Simulation summary

r²SCAN+rVV10 run on K₃SbSe₄ (space group R3c, rhombohedral) finished: single-axis rms displacement u_rms (K, 0 K) = 0.072 angstrom, single-axis rms displacement u_rms (Sb, 0 K) = 0.041 angstrom, single-axis rms displacement u_rms (Se, 0 K) = 0.053 angstrom
r²SCAN+U run on Fe4OF6 (space group P42/nmc) finished: single-axis rms displacement u_rms (Fe, 0 K) = 0.044 angstrom, single-axis rms displacement u_rms (O, 0 K) = 0.055 angstrom, single-axis rms displacement u_rms (F, 0 K) = 0.064 angstrom
r²SCAN+rVV10 run on MgSb (space group Pbca, orthorhombic) finished: single-axis rms displacement u_rms (Mg, 0 K) = 0.065 angstrom, single-axis rms displacement u_rms (Sb, 0 K) = 0.043 angstrom
r²SCAN+U run on MnP2O6 (space group C2/c) finished: single-axis rms displacement u_rms (Mn, 0 K) = 0.045 angstrom, single-axis rms displacement u_rms (P, 0 K) = 0.042 angstrom, single-axis rms displacement u_rms (O, 0 K) = 0.060 angstrom